Calculated properties

| formula | symmetry | case | functional | result |
|---|---|---|---|---|
| cubic Sr4MgRu3O12 | Im-3m | - | r2SCAN | distance to the convex hull 41 meV per atom; cohesive energy per atom 5.32 eV per atom; DOS at E_F 0.08 per eV per atom; γ_band 3.6 mJ/(mol K²); ρ 5.92 g cm⁻³ |
| tetragonal BaCa2Bi2O7 | I4/mmm | - | r2SCAN | distance to the convex hull 102 meV per atom; cohesive energy per atom 4.67 eV per atom; DOS at E_F 0.15 per eV per atom; γ_band 4.3 mJ/(mol K²); ρ 6.48 g cm⁻³; SOC-corrected formation energy -2.036 eV per atom |
| monoclinic NaLi7Be4F16 | Pm | element: Li | a learned potential, harmonic, at constant volume, on a structure that the potential relaxed and DFT didn't | harmonic heat capacity at 298 K by a learned potential 526 J/(mol K) |
| T2-MgAl2C2 | P-3m1 | - | r2SCAN | lowest zone-center optical phonon frequency (negative if imaginary) 221.5 cm-1; average linear CTE at 300 K 8.767 10⁻⁶/K; basal-plane linear expansion coefficient α_⊥ at 300 K 5.240 10⁻⁶/K; linear thermal expansion coefficient parallel to the c axis at 300 K 15.82 10⁻⁶/K; mode-averaged Grüneisen parameter at T = 300 K 1.469; constant-pressure heat capacity at 300 K 87.50 J/(mol K) |
| tetragonal Ni4AuAl5 | P4/mmm | - | r2SCAN | distance to the convex hull 30 meV per atom; cohesive energy per atom 4.59 eV per atom; DOS at E_F 0.34 per eV per atom; γ_band 7.9 mJ/(mol K²); ρ 7.47 g cm⁻³; SOC-corrected formation energy -0.597 eV per atom |
| triclinic CoNiPd2 | P-1 | - | r2SCAN | distance to the convex hull 49 meV per atom; cohesive energy per atom 4.37 eV per atom; DOS at E_F 0.82 per eV per atom; γ_band 7.72 mJ/(mol K²); ρ 10.48 g cm⁻³ |
| orthorhombic Zr2Au3Al | Fmmm | - | r2SCAN | distance to the convex hull 35 meV per atom; cohesive energy per atom 4.83 eV per atom; DOS at E_F 0.52 per eV per atom; γ_band 7.38 mJ/(mol K²); ρ 12.12 g cm⁻³; SOC-corrected formation energy -0.664 eV per atom |
| hexagonal ordered W0.75Mo0.25Se2 | P-6m2 | - | r2SCAN+rVV10 | vib. entropy (50 K) 7.5 J/(mol K); vib. entropy (100 K) 26.7 J/(mol K); vib. entropy (200 K) 63.6 J/(mol K); vib. entropy (298 K) 90.0 J/(mol K); vib. entropy (600 K) 140.1 J/(mol K); vib. entropy (1000 K) 177.9 J/(mol K) |